First-principles data

Crystal	Space group	System	Functional	Remark	Result
Mg2SnSiAs4	I-4, tetragonal	C_{As}	r2SCAN+rVV10 with HSE06 band edges	further charges may be stable	unpaired-electron count n_unp at a net charge of 0 1; unpaired-electron count n_unp at a net charge of -1 0.00
SrCuSF	P4/nmm	S on F's site	r2SCAN with HSE06 band edges	further charges may be stable	unpaired-electron count n_unp at a net charge of 0 1; unpaired-electron count n_unp at a net charge of -1 0.00
Mg2(SeO3)F2	Pnma, orthorhombic	F_{i}	r2SCAN with HSE06 band edges	-	unpaired-electron count n_unp at a net charge of +1 0.00; unpaired-electron count n_unp at a net charge of 0 1; unpaired-electron count n_unp at a net charge of -1 0.00
pyrochlore-type scandium disilicate	-	Al_{Si}	r2SCAN with HSE06 band edges	further charges may be stable	unpaired-electron count n_unp at a net charge of 0 1; unpaired-electron count n_unp at a net charge of -1 0.00
Cd4OS3	Pmn21	V on Cd's site, site 2a at 0 0.82 0.45	r2SCAN with HSE06 band edges	further charges may be stable	unpaired-electron count n_unp at a net charge of +3 0.00; unpaired-electron count n_unp at a net charge of +2 1; unpaired-electron count n_unp at a net charge of +1 2
cesium peroxide (Cs2O2)	Immm, orthorhombic	F_{O}	r2SCAN+rVV10 with HSE06 band edges	further charges may be stable	unpaired-electron count n_unp at a net charge of 0 1; unpaired-electron count n_unp at a net charge of -1 0.00
BaAg2MgV2O8	P-3, trigonal	H_{i}	r2SCAN with HSE06 band edges	-	unpaired-electron count n_unp at a net charge of +1 0.00; unpaired-electron count n_unp at a net charge of 0 1; unpaired-electron count n_unp at a net charge of -1 0.00
Ge4TeSe3	Pmn21	Te vacancy	r2SCAN+rVV10 with HSE06 band edges	further charges may be stable; By its imaginary polar vibration the perfect crystal would distort at 0 K, and these numbers are for the undistorted form	unpaired-electron count n_unp at a net charge of +1 1; unpaired-electron count n_unp at a net charge of 0 0.00